formula; space group; case; theory; remark; result
Ag4TeSe5; I4/m, tetragonal; -; DFT-r2SCAN; -; "elastic modulus c11 99.0 GPa; elastic modulus c12 46.8 GPa; elastic modulus c13 47.3 GPa; elastic modulus c33 141 GPa; elastic modulus c44 17.0 GPa; elastic modulus c66 20.4 GPa"
zinc-blende ZnTe(110)/rhombohedral RbDyO2(10-14) junction; -; -; r2SCAN+rVV10; -; "W_sep 0.46 J/m²; shortest interatomic distance across the interface 1.90 angstrom; interfacial dipole energy 1.82 eV"
cubic barium difluoride; Fm-3m, cubic; point defect V_F, in the growth regime where the defect forms most readily; r2SCAN with HSE06 band edges; -; formation energy with the Fermi level at midgap -2.04 eV
Sn3Ga2Sr2; C2/m, monoclinic; -; DFT-r2SCAN; -; "ratio of absorption cross-section to particle volume for a small sphere suspended in water at wavelengths of 400 to 700 nm 11 μm²/μm³; ratio of absorption cross-section to particle volume for a small sphere suspended in water at wavelengths of 700 to 1350 nm 3.9 μm²/μm³"
AlRu4Ti3; Pmmm, orthorhombic; -; DFT-HSE06; -; density of states N(E) averaged over approximately EF ± 0.2 eV 0.287 states/eV per atom
Mo3W3In2S6; P-6, hexagonal; -; r2SCAN+rVV10; -; K0 47 GPa
BiSb3Te6; R-3m, rhombohedral; -; r2SCAN+rVV10; -; "one-dimensional r.m.s. amplitude of vibration of bismuth atoms at 0 K 0.039 angstrom; one-dimensional r.m.s. amplitude of vibration of antimony atoms at 0 K 0.045 angstrom; one-dimensional r.m.s. amplitude of vibration of tellurium atoms at 0 K 0.042 angstrom"
Zn7Au5; C2/m, monoclinic; -; DFT-r2SCAN; -; volume 16.5 Å3/atom
Ti3InCN; P-3m1; -; DFT-r2SCAN; -; "interband part of Im ε(ω) at a photon energy of 0.5 eV 68; interband part of Im ε(ω) at a photon energy of 0.75 eV 44; interband part of Im ε(ω) at a photon energy of 1 eV 37; interband part of Im ε(ω) at a photon energy of 1.25 eV 30; interband part of Im ε(ω) at a photon energy of 1.5 eV 24; interband part of Im ε(ω) at a photon energy of 2 eV 21"
Ni2MgO4; I4_1/a, tetragonal; 600 K; r2SCAN+U; -; "median mean free path of heat-carrying phonons 36 nm; median group speed of heat-conducting phonon modes 4.1 km/s; τ_median of heat-conducting phonons 7.9 ps"
FeNd3O6; Cmc2_1, orthorhombic; -; r2SCAN+U; -; avg. spin mag. moment per Fe (own + induced) 5 μB
TiFe2Al5; I4/mmm; -; DFT-r2SCAN; metallic, and in good metals electrons carry most of the heat; "ratio of bulk to shear moduli (K/G) 1.59; vl 7.27 km/s; transverse speed of sound 4.25 km/s; Debye sound velocity vD 4.72 km/s; θ_Debye 581 K; minimum phonon thermal conductivity 1.5 W/m-K"